Calculated properties

Formula & Symmetry & Method & Remark & Result \\
\hline
NbSn2 & P6422 & DFT (r2SCAN) & - & volume of the unit cell (Z = 3) 186.4 Å³; volume per atom 20.71 Å³ \\
tetragonal BeAu2F4 & I-42m & DFT (r2SCAN) & - & unit cell volume (14 atoms) 201.6 Å³; volume per atom 14.40 Å³ \\
hexagonal LuPtP & P-6m2 & DFT (r2SCAN) & - & cell volume (3 atoms) 54.54 Å³ \\
Ti2Cr3Mo & R-3m & DFT (LDA) & - & volume of the unit cell (hexagonal axes, 18 atoms) 242.5 Å³ \\
hexagonal CsTa2Se4 & P-6m2 & DFT (PBE) & - & cell volume 392.3 Å³; number of formula units Z 2 \\
orthorhombic TaCoGa2 & Cmcm & hybrid DFT (HSE06) & - & unit cell volume 224.1 Å³; number of formula units Z 4; volume per atom 14.01 Å³ \\
LaAuO2 & R-3m & DFT (r2SCAN) & - & cell volume V (hexagonal axes) 232.7 Å³; number of atoms in the cell 12 \\
tetragonal Sc3Hf4Co6 & P4/m & DFT (r2SCAN) & - & conventional cell volume (26 atoms) 424.3 Å³; volume per atom 16.32 Å³ \\
monoclinic KCaSbBr2Cl4 & C2 & PET-OMat-S (machine-learned potential) & - & unit cell volume (Z = 2) 631.2 Å³ \\
tetragonal MgCdSn2P4 & I-4 & r2SCAN+rVV10 & - & unit cell volume 400.0 Å³; number of formula units Z 2 \\
orthorhombic SrHfSi2O7 & Cmcm & DFT (r2SCAN) & - & unit cell volume (Z = 4) 569.5 Å³ \\
Sn2TeSe & Pmc21 & r2SCAN+rVV10 & - & cell volume V 240.2 Å³; number of atoms in the cell 8 \\
monoclinic La4Rh2Cu3Au & Cm & DFT (PBEsol) & - & conventional cell volume 435.7 Å³; number of atoms in the cell 20 \\
monoclinic GeClBr & C2/m & DFT (LDA) & doubtful: it relaxed to a cell whose proportions differ from the given one's by over 8% & cell volume (12 atoms) 307.1 Å³ \\
In4AlP5 & R3m & GFN1-xTB (tight binding) & - & cell volume V (hexagonal axes) 762.6 Å³; number of atoms in the cell 30 \\
Ba2PCl & R-3m & SevenNet-l3i5+D3(BJ) (machine-learned potential) & - & unit-cell volume (hexagonal axes) 414.8 Å³; number of atoms in the cell 12; volume per atom 34.57 Å³ \\
tetragonal SrAu2As2 & I4/mmm & BLYP & - & volume of the unit cell 248.3 Å³; number of formula units Z 2; volume per atom 24.83 Å³ \\
triclinic Li3La3W2O12 & P1 & DFT (r2SCAN) & - & unit cell volume 245.2 Å³; number of atoms in the cell 20 \\
tetragonal ZnSnP2 & P-4m2 & PET-OMat-S (machine-learned potential) & - & unit-cell volume 92.75 Å³; number of atoms in the cell 4; volume per atom 23.19 Å³ \\
B1 LiCl & - & SevenNet-0 (machine-learned potential) & - & conventional cell volume 135.6 Å³; number of atoms in the cell 8 \\
orthorhombic Rb2LiSb & Cmcm & hybrid DFT (HSE06) & - & volume of the unit cell (Z = 4) 634.2 Å³ \\
SrTeSe2 & P4mm & BEEF-vdW & - & conventional cell volume 122.4 Å³; number of formula units Z 1 \\
orthorhombic CsPO2Cl2 & Pnma & DFT (r2SCAN) & - & unit cell volume (24 atoms) 572.2 Å³; volume per atom 23.84 Å³ \\
rhombohedral AlGaZnO4 & R3m & MACE-MPA-0 (machine-learned potential) & - & conventional cell volume (hexagonal axes, 21 atoms) 224.5 Å³ \\